orthorhombic BaSrMg4In2Ga2 (Amm2, no. 38)
functional: DFT-LDA
conventional cell volume: 504.2 Å³
number of formula units Z: 2

L21 Co2TiAl
functional: PBE+D3
unit-cell volume: 191.4 Å³
number of atoms in the cell: 16

chalcopyrite CuGaS2
functional: DFT (PBE)
volume of the unit cell: 306.8 Å³
number of atoms in the cell: 16

tetragonal Cd2SiGeP4 (I-4, no. 82)
functional: HSE06 hybrid DFT
unit-cell volume: 349.1 Å³
number of formula units Z: 2

monoclinic RhO(OH) (P2_1/m, no. 11)
functional: r2SCAN meta-GGA
unit cell volume (Z = 2): 74.96 Å³

MoAl (R-3m)
functional: r2SCAN+rVV10
cell volume (hexagonal axes, 6 atoms): 92.19 Å³

CuAg2Au (I4/mmm)
functional: r2SCAN meta-GGA
unit cell volume (16 atoms): 254.2 Å³
volume per atom: 15.89 Å³

orthorhombic SrNi2P4 (strontium nickel phosphide) (Fddd, no. 70)
functional: r2SCAN meta-GGA
unit cell volume: 933.5 Å³
number of atoms in the cell: 56

cubic NbP (niobium phosphide) (Fm-3m, no. 225)
functional: MACE-MPA-0 (machine-learned potential)
volume of the unit cell: 121.5 Å³
number of formula units Z: 4
volume per atom: 15.19 Å³

Th2PO2 (P-3m1)
functional: DFT (PBEsol)
unit cell volume (20 atoms): 365.8 Å³

monoclinic RuGe (ruthenium germanide) (C2/m, no. 12)
functional: PET-OMAD-S (machine-learned potential)
cell volume: 238.4 Å³
number of atoms in the cell: 16

rhombohedral Cu2TiSnO6 (copper titanium tin oxide) (R3, no. 146)
functional: DFT (PBE)
remark: doubtful
conventional cell volume (hexagonal axes): 336.8 Å³
number of formula units Z: 3

tetragonal PbGeZr2O6 (P4/mmm, no. 123)
functional: SevenNet-l3i5 (machine-learned potential)
unit cell volume (Z = 1): 145.8 Å³
volume per atom: 14.58 Å³

monoclinic BaMgYWO6 (Cm, no. 8)
functional: vdW-DF-C09
cell volume: 265.5 Å³
number of atoms in the cell: 20

tetragonal Eu2ZnGe2OS6 (P-42_1m, no. 113)
functional: r2SCAN+D4
volume of the conventional unit cell: 532.8 Å³
number of formula units Z: 2

rhombohedral Ag-Zn-Ga compound Ag2Zn3Ga3 (R32, no. 155)
functional: PET-OMAD-S (machine-learned potential)
cell volume (hexagonal axes): 378.5 Å³
number of atoms in the cell: 24
volume per atom: 15.77 Å³

trigonal Os3As2 (osmium arsenide) (P-3m1, no. 164)
functional: HSE06 hybrid DFT
unit cell volume: 76.45 Å³
number of formula units Z: 1
volume per atom: 15.29 Å³

spinel Sn3N4
functional: DFT (PBEsol)
volume of the conventional unit cell: 739.3 Å³
number of formula units Z: 8

monoclinic CsRbBi2S4 (cesium rubidium bismuth sulfide) (C2, no. 5)
functional: HSE06 hybrid DFT
unit cell volume: 589.1 Å³
number of atoms in the cell: 16
volume per atom: 36.82 Å³

monoclinic CdScS2Cl (P2/m, no. 10)
functional: WC
volume of the conventional unit cell: 111.0 Å³
number of formula units Z: 1

B3 AlP
functional: GFN1-xTB (tight binding)
volume of the unit cell: 172.0 Å³
number of formula units Z: 4
volume per atom: 21.50 Å³

tetragonal Sr-In compound SrIn4 (I4/mmm, no. 139)
functional: HSE06 hybrid DFT
volume of the unit cell: 295.3 Å³
number of formula units Z: 2

monoclinic AuGe5Te4 (Cm, no. 8)
functional: r2SCAN+rVV10
cell volume (Z = 2): 499.0 Å³

SrZrTiO5 (C2/c)
functional: r2SCAN meta-GGA
volume of the conventional unit cell: 468.5 Å³
number of atoms in the cell: 32
volume per atom: 14.64 Å³

Ga2Se5 (C2/m)
functional: r2SCAN+rVV10
cell volume: 349.3 Å³
number of atoms in the cell: 14
volume per atom: 24.95 Å³

tetragonal Co-Ag-Au compound Co3AgAu3 (I4mm, no. 107)
functional: DFT (PBEsol)
conventional cell volume (Z = 2): 198.8 Å³

tetragonal KVF2Cl2 (P4/mmm, no. 123)
functional: r2SCAN-L
cell volume (6 atoms): 120.9 Å³

NiO2F (C2221)
functional: PET-OMat-S (machine-learned potential)
volume of the conventional unit cell (16 atoms): 171.9 Å³

cubic Mg-Pt-Ag-Ga compound MgPtAgGa (F-43m, no. 216)
functional: DFT (PBEsol)
unit cell volume: 249.5 Å³
number of atoms in the cell: 16

Mn8Sb16O33 (P1)
functional: r2SCAN+U
unit cell volume (Z = 1): 916.0 Å³
volume per atom: 16.07 Å³

YZnPO (P4/nmm)
functional: r2SCAN meta-GGA
cell volume: 130.7 Å³
number of atoms in the cell: 8
volume per atom: 16.33 Å³

orthorhombic Ba2Mn3CdAs4 (barium manganese cadmium arsenide) (C222, no. 21)
functional: r2SCAN meta-GGA
unit cell volume: 486.8 Å³
number of formula units Z: 2
volume per atom: 24.34 Å³